Simulation summary

Within r²SCAN, NaO<sub>4</sub>SbSr (P2<sub>1</sub>/c, no. 14) is found to have a STH binding energy of 0.93 eV and a separation between the STH level and the top of the valence band of 2.23 eV.